DFT results

[r2SCAN meta-GGA] monoclinic Cr6C5 [C2/m]: volume of the conventional unit cell = 210.5 Å³, number of atoms in the cell = 22
[r2SCAN meta-GGA] orthorhombic Zr2CoNi [Amm2]: volume of the conventional unit cell (8 atoms) = 130.0 Å³
[r2SCAN meta-GGA] orthorhombic LiAgTe [Pnma]: volume of the conventional unit cell (Z = 4) = 292.4 Å³
[r²SCAN+rVV10] monoclinic CaZrCl6 [C2/m]: volume of the conventional unit cell (16 atoms) = 435.4 Å³
[r2SCAN meta-GGA] orthorhombic TaMoNi6 [Pmm2]: volume of the conventional unit cell = 93.92 Å³, number of formula units Z = 1
[PET-OMat-S (machine-learned potential)] Mn2Cu2N [P4/mmm]: volume of the conventional unit cell (Z = 1) = 58.93 Å³, volume per atom = 11.79 Å³
[r2SCAN meta-GGA] orthorhombic Ba2ZnSi [Amm2]: volume of the conventional unit cell (8 atoms) = 271.0 Å³
[r2SCAN meta-GGA] Ruddlesden-Popper Sr2SnO4 [I4/mmm]: volume of the conventional unit cell = 207.8 Å³, number of formula units Z = 2